DFT results

At the r2SCAN+rVV10 level, PtSbS4 (C2/m, #12) shows an average net Bader charge per Pt atom of 0.52 e, an average net Bader charge per Sb atom of 1.45 e and an average net Bader charge per S atom of -0.49 e. According to DFT (r2SCAN), Y2Ni3Si2 (C2/m) has a density of states at the Fermi level of 0.65 per eV per atom.